First-principles data

Formula, Symmetry, Functional, Result
rhombohedral CdHg₆Se₇, "R3m, No. 160", PET-MAD-S 1.6 (machine-learned potential), lowest zone-center optical phonon frequency (negative if imaginary) 13.64 1/cm
tetragonal LaMn₉Si₄, "I4/mcm, No. 140", DFT (r2SCAN), zz component of the La electric-field-gradient tensor in its principal axis system 0.90 ×10²¹ V/m²; electric field gradient asymmetry η at the lanthanum nucleus 0.00; absolute value of the nuclear quadrupole coupling constant of lanthanum 4.47 MHz; highest nuclear quadrupole resonance frequency of lanthanum 0.959 MHz; zz component of the Si electric-field-gradient tensor in its principal axis system -1.98 ×10²¹ V/m²; electric field gradient asymmetry η at the silicon nucleus 0.35